DFT results

At the DFT (r2SCAN) level, Ta14WFe in Cmmm shows an energy above hull of 43 meV/atom, a cohesive energy of 7.74 eV/atom, a states at Fermi level of 1.01 per eV per atom, an unenhanced Sommerfeld coefficient of 38.2 mJ/(mol K²), a density of 16.48 g/cm³ and a formation energy with spin-orbit coupling of 0.008 eV/atom.

At the DFT (r2SCAN) level, YCuZn2 in Cmcm, orthorhombic shows an energy above hull of 24 meV/atom, a cohesive energy of 3.09 eV/atom, a states at Fermi level of 0.48 per eV per atom, an unenhanced Sommerfeld coefficient of 4.52 mJ/(mol K²) and a density of 6.82 g/cm³.

According to DFT (r2SCAN), LaAg7Zn5 in Imm2, orthorhombic has an energy above hull of 5 meV/atom, a cohesive energy of 2.58 eV/atom, a states at Fermi level of 0.38 per eV per atom, an unenhanced Sommerfeld coefficient of 11.6 mJ/(mol K²) and a density of 8.93 g/cm³.

According to DFT (r2SCAN), TiPdAl2 in P4/mmm, tetragonal has an energy above hull of 11 meV/atom, a cohesive energy of 4.68 eV/atom, a states at Fermi level of 0.34 per eV per atom, an unenhanced Sommerfeld coefficient of 3.24 mJ/(mol K²) and a density of 5.71 g/cm³.

According to r2SCAN+rVV10, K4U3ZrSe8 in R-3m has an energy above hull of 19 meV/atom, a cohesive energy of 4.68 eV/atom, a states at Fermi level of 0.33 per eV per atom, an unenhanced Sommerfeld coefficient of 12.3 mJ/(mol K²), a density of 5.74 g/cm³ and a formation energy with spin-orbit coupling of -1.585 eV/atom.

At the DFT (r2SCAN) level, Nb2Ru3Ga in Cmmm, orthorhombic shows an energy above hull of 99 meV/atom, a cohesive energy of 6.16 eV/atom, a states at Fermi level of 0.63 per eV per atom, an unenhanced Sommerfeld coefficient of 8.88 mJ/(mol K²) and a density of 10.31 g/cm³.

According to DFT (r2SCAN), TiNi6Al3 in P21/m, monoclinic has an energy above hull of 61 meV/atom, a cohesive energy of 4.87 eV/atom, a states at Fermi level of 0.58 per eV per atom, an unenhanced Sommerfeld coefficient of 13.8 mJ/(mol K²) and a density of 6.83 g/cm³.

According to DFT (r2SCAN), Li4PtGaO6 in C2, monoclinic has an energy above hull of 4 meV/atom, a cohesive energy of 4.39 eV/atom, a states at Fermi level of 0.36 per eV per atom, an unenhanced Sommerfeld coefficient of 10.2 mJ/(mol K²), a density of 6.04 g/cm³ and a formation energy with spin-orbit coupling of -1.751 eV/atom.

At the DFT (r2SCAN) level, Pr21Fe8C12Bi7 in Fm-3m, cubic shows an energy above hull of 0.0 meV/atom, a states at Fermi level of 0.42 per eV per atom, an unenhanced Sommerfeld coefficient of 48.0 mJ/(mol K²), a density of 7.53 g/cm³ and a net moment without 4f moments of 0.00 μB per formula unit.

According to DFT (r2SCAN), HfOsSi in P-62m, hexagonal has an energy above hull of 18 meV/atom, a cohesive energy of 7.27 eV/atom, a states at Fermi level of 0.40 per eV per atom, an unenhanced Sommerfeld coefficient of 2.82 mJ/(mol K²), a density of 14.08 g/cm³ and a formation energy with spin-orbit coupling of -0.887 eV/atom.

At the DFT (r2SCAN) level, SrZrNi2As2 in P63/mmc shows an energy above hull of 0.0 meV/atom, a cohesive energy of 4.70 eV/atom, a states at Fermi level of 0.34 per eV per atom, an unenhanced Sommerfeld coefficient of 4.86 mJ/(mol K²) and a density of 6.66 g/cm³.

According to DFT (r2SCAN), ErCo6Ge6 in P6/mmm, hexagonal has an energy above hull of 67 meV/atom, a states at Fermi level of 0.23 per eV per atom, an unenhanced Sommerfeld coefficient of 7.2 mJ/(mol K²), a density of 9.24 g/cm³ and a net moment without 4f moments of 0.00 μB per formula unit.

At the DFT (r2SCAN) level, CuZr6N4 in Cmcm, orthorhombic shows an energy above hull of 5 meV/atom, a cohesive energy of 6.69 eV/atom, a states at Fermi level of 0.32 per eV per atom, an unenhanced Sommerfeld coefficient of 8.4 mJ/(mol K²) and a density of 7.14 g/cm³.

At the DFT (r2SCAN) level, YGaGe in I41md, tetragonal shows an energy above hull of 30 meV/atom, a cohesive energy of 4.32 eV/atom, a states at Fermi level of 0.25 per eV per atom, an unenhanced Sommerfeld coefficient of 1.77 mJ/(mol K²) and a density of 6.22 g/cm³.

At the r2SCAN+rVV10 level, AgBiAuTe3 in P21/m, monoclinic shows an energy above hull of 70 meV/atom, a cohesive energy of 2.93 eV/atom, a states at Fermi level of 0.43 per eV per atom, an unenhanced Sommerfeld coefficient of 6.06 mJ/(mol K²), a density of 8.67 g/cm³ and a formation energy with spin-orbit coupling of -0.062 eV/atom.

According to DFT (r2SCAN), Co5Ni4Pt in P1, triclinic has an energy above hull of 45 meV/atom, a cohesive energy of 4.81 eV/atom, a states at Fermi level of 0.89 per eV per atom, an unenhanced Sommerfeld coefficient of 21.0 mJ/(mol K²), a density of 10.76 g/cm³ and a formation energy with spin-orbit coupling of -0.016 eV/atom.

At the r2SCAN+rVV10 level, SrZnSb2 in P4/nmm, tetragonal shows an energy above hull of 0.0 meV/atom, a cohesive energy of 2.99 eV/atom, a states at Fermi level of 0.13 per eV per atom, an unenhanced Sommerfeld coefficient of 1.20 mJ/(mol K²), a density of 6.00 g/cm³ and a formation energy with spin-orbit coupling of -0.688 eV/atom.

At the DFT (r2SCAN) level, Sc5TiCo6 in Cmmm, orthorhombic shows an energy above hull of 7 meV/atom, a cohesive energy of 4.75 eV/atom, a states at Fermi level of 0.36 per eV per atom, an unenhanced Sommerfeld coefficient of 10.2 mJ/(mol K²) and a density of 5.75 g/cm³.

At the DFT (r2SCAN) level, Gd2Co17 in R-3m, rhombohedral shows an energy above hull of 0.0 meV/atom, a cohesive energy of 4.71 eV/atom, a states at Fermi level of 0.85 per eV per atom, an unenhanced Sommerfeld coefficient of 38.2 mJ/(mol K²) and a density of 9.11 g/cm³. In experiments on it, the density is 8.881 g/cm³ (Th2Zn17 type, X-ray density).

According to DFT (r2SCAN), Ca4PdPt3 in P4/mmm, tetragonal has an energy above hull of 34 meV/atom, a cohesive energy of 4.56 eV/atom, a states at Fermi level of 0.20 per eV per atom, an unenhanced Sommerfeld coefficient of 3.84 mJ/(mol K²), a density of 8.45 g/cm³ and a formation energy with spin-orbit coupling of -0.819 eV/atom.

According to DFT (r2SCAN), La2Mg3Ni2In in Cm, monoclinic has an energy above hull of 10 meV/atom, a cohesive energy of 3.42 eV/atom, a states at Fermi level of 0.43 per eV per atom, an unenhanced Sommerfeld coefficient of 8.00 mJ/(mol K²) and a density of 5.46 g/cm³.

At the DFT (r2SCAN) level, FePt12Zn3 in P4/mmm, tetragonal shows an energy above hull of 0.0 meV/atom, a cohesive energy of 5.18 eV/atom, a states at Fermi level of 0.78 per eV per atom, an unenhanced Sommerfeld coefficient of 29.6 mJ/(mol K²), a density of 18.25 g/cm³ and a formation energy with spin-orbit coupling of -0.330 eV/atom.

According to DFT (r2SCAN), Tb3Mn3Ga2Si in P-62m, hexagonal has an energy above hull of 30 meV/atom, a states at Fermi level of 0.46 per eV per atom, an unenhanced Sommerfeld coefficient of 9.81 mJ/(mol K²), a density of 7.39 g/cm³ and a net moment without 4f moments of 0.00 μB per formula unit.

According to DFT (r2SCAN), CePdGeH in P4/nmm, tetragonal has an energy above hull of 8 meV/atom, a cohesive energy of 4.38 eV/atom, a states at Fermi level of 0.61 per eV per atom, an unenhanced Sommerfeld coefficient of 5.72 mJ/(mol K²) and a density of 7.95 g/cm³.